DFT results

| Formula | Symmetry | Theory | Reflectance difference between polarizations at 633 nm [points] | ⟨ε2^inter⟩ (λ = 800–2500 nm) | ⟨σ_abs⟩/V over the 700–1350 nm band for a small sphere in H₂O [μm² per μm³] | ⟨σ_abs⟩/V over the 400–700 nm band for a small sphere in H₂O [μm² per μm³] |
|---|---|---|---|---|---|---|
| cubic ZnSn3O6 | Ia-3 | r²SCAN | 0 | 4.6 | 29.1 | 10.1 |